DFT results

Compound & Symmetry & Case & Theory & Remark & Result \\
\hline
MgHgTe2 & P-4m2 & holes & HSE06 + spin-orbit coupling & - & S (300 K, doping 1e+18 cm⁻³) 467 μV/K; S (300 K, doping 1e+19 cm⁻³) 280 μV/K; S (300 K, doping 1e+20 cm⁻³) 121 μV/K; S (300 K, doping 1e+21 cm⁻³) 35 μV/K \\
La5Zr3N8 & R-3m & - & r2SCAN & - & average Bader volume of La 19.1 Å³; average Bader volume of Zr 12.1 Å³; average Bader volume of N 14.6 Å³ \\
Ta4Mn11O21 & P-3c1 & - & r2SCAN+U & - & elastic modulus c11 242 GPa; elastic modulus c12 140 GPa; elastic modulus c13 99.6 GPa; elastic modulus c33 232 GPa; elastic modulus c44 43.7 GPa; elastic modulus c14 -7.0 GPa \\
RuNi2YB & P4/mmm & - & r2SCAN & - & unscreened Drude plasma frequency ħω_p 2.17 eV; minimum unscreened plasma energy over polarizations 1.86 eV; energy of the lowest plasmon mode 6.55 eV; solar-weighted absorptance of an optically thick sample 44 %; luminous transmittance T_lum for a 10 nm thin film 19 %; hyperbolic spectral bandwidth Δ(ħω) 0.00 eV \\
Ti2Cr & Cmcm & -0.5% biaxial strain in the (001) plane & SevenNet-l3i5 (machine-learned potential) & - & lowest q = 0 optical phonon frequency ν_opt (minus sign if imaginary) 113.0 cm^-1 \\
Zn7Ni5La & Imm2 & - & r2SCAN & - & CIELAB lightness 81; CIELAB a* (+ red, − green) 1; b* value 4; CIE 1976 a,b chroma 4 \\
PdNi5 & Cmmm & - & r2SCAN & - & real part of the dielectric constant at a wavelength of 633 nm -17; imaginary part of the relative permittivity at 633 nm 22 \\
Aea2 Si2CN4(100) on Pnnm FeP2(010) & - & - & r2SCAN+rVV10 with HSE06 band edges & - & barrier height for holes going from Si2CN4 to FeP2 -0.51 eV; barrier height for electrons going from FeP2 to Si2CN4 3.64 eV \\
Bi2SrBaO6 & P21 & - & HSE06 + spin-orbit coupling & - & S (undoped, τ ∝ 1/DOS, 600 K) -807 μV/K; S (undoped, τ ∝ 1/DOS, 900 K) -531 μV/K \\
ordered Ge0.9Si0.1 & R3m & - & r2SCAN & without LO-TO splitting & maximum zone-center phonon frequency (no LO-TO splitting) 398 cm^-1 \\
orthorhombic Bi2Se3 & - & substitutional neodymium on the bismuth site (Nd_Bi), 4c position, (x, y, z) = (0.01, 0.25, 0.17), growth chemical potentials minimizing the defect's E_form & r2SCAN+rVV10 with HSE06 band edges & - & defect formation energy E^f for a mid-gap Fermi level 0.20 eV \\
Al3PtRu2 & Cmmm & - & PET-OMAD-S (machine-learned potential) & - & lowest q = 0 optical phonon frequency ν_opt (minus sign if imaginary) 113.9 cm^-1 \\
tetragonal AlInP2(112) [zincblende (110)]/tetragonal CuAlSe2(110) heterostructure, coincidence cell 2 & - & - & HSE06 & not checked against measurements & barrier height for holes going from AlInP2 to CuAlSe2 0.03 eV; barrier height for electrons going from CuAlSe2 to AlInP2 -0.09 eV \\
V2K2Br5Cl & Amm2 & - & HISS & not the ground state & maximum local spin moment 2.662 μ_B \\
AgCeSrSe3 & Cmcm & - & r2SCAN+rVV10 & - & mean Bader charge on silver atoms 0.11 e; mean Bader charge on strontium atoms 1.54 e; mean Bader charge on cerium atoms 1.78 e; mean Bader charge on selenium atoms -1.14 e \\
ordered W0.875Mo0.125Se2 & P-6m2 & - & r2SCAN+D4 & - & D_calc 8.78 g/cm3; decomposition energy ΔE_d (compound minus competing phases) 0 meV per atom \\
Ti4NiGe3 & I4/mcm & - & r2SCAN & - & Ti 3d partial density of states at the Fermi level per eV per Ti atom 1.06; Ni 3d partial density of states at the Fermi level per eV per Ni atom 0.38; Ge 4s partial density of states at the Fermi level per eV per Ge atom 0.010; Ge 4p partial density of states at the Fermi level per eV per Ge atom 0.11 \\
Rb6Ba4Ni5Ir5O30 & R-3m & - & r2SCAN & - & formation energy from the elements -1.5 eV per atom \\
VAsO4 & P21/c & - & r2SCAN & - & effective mass of electrons at an angle of 6° to the crystallographic c axis 17 m₀; electron effective mass along b 19 m₀; m_e* (6° from a*) 30 m₀ \\
Ca5As2 & P-1 & - & r2SCAN+rVV10 & - & number of electrons outside the atoms per formula unit 0.98 \\
Ga3Pt2Rh3 & Immm & - & r2SCAN & - & (ρλ)_max (worst transport axis) 16.7 ×10⁻¹⁶ Ω m² \\
Ir3Ru2NiSc6 & C2/m & - & MACE-MPA-0 (machine-learned potential) & - & formation energy from the elements -0.8 eV per atom \\
TiHf2S4Se2 & P3m1 & - & PET-MAD-S 1.6+D3(BJ) (machine-learned potential) & - & lowest q = 0 optical phonon frequency ν_opt (minus sign if imaginary) 18.68 cm^-1 \\
AlGaZn2Ba & I-4m2 & - & r2SCAN & - & mean Bader charge on barium atoms 1.19 e; mean Bader charge on zinc atoms -0.65 e; mean Bader charge on gallium atoms -0.36 e; mean Bader charge on aluminum atoms 0.46 e \\